Computed values

1. orthorhombic CuPaSn2S5 (Cmc21, #36): r2SCAN+rVV10 conduction-band effective mass along a 4.1 m₀, me* along c 13 m₀
2. monoclinic Ca2N2I (C2/c, #15): DFT (r2SCAN) electron effective mass along [010] 0.56 m₀, electron effective mass at 13° from the c axis 1.7 m₀, effective mass of electrons at an angle of 13° to the normal of the (100) plane 12 m₀
3. triclinic PdS6I2 (P-1, #2): r2SCAN+rVV10 effective mass of electrons at an angle of 13° to [110] 0.41 m₀, electron effective mass at 13° from the c axis 2.5 m₀, effective mass of electrons at an angle of 28° to [1−10] 6.1 m₀
4. delta-Cd(IO3)2: r2SCAN+rVV10 electron effective mass along [010] 1.1 m₀, me* along c 1.2 m₀, conduction-band effective mass along a 5.5 m₀
5. MnSnO3 (R3c): r2SCAN+U electron effective mass in the ab plane 0.28 m₀, me* along c 0.29 m₀
6. tetragonal PtVO4 (I41md, #109): DFT (r2SCAN) electron effective mass in the ab plane 2.4 m₀, me* along c 7.8 m₀
7. monoclinic Rb2Ti6O13 (C2/m, #12): DFT (r2SCAN) electron effective mass along [010] 3.3 m₀, effective mass of electrons at an angle of 6° to [10−1] 9.6 m₀, effective mass of electrons at an angle of 21° to the normal of the ab plane 11 m₀
8. orthorhombic NiCo3O8 (Cmc21, #36): r2SCAN+U conduction-band effective mass along a 2.6 m₀, me* along c 9.0 m₀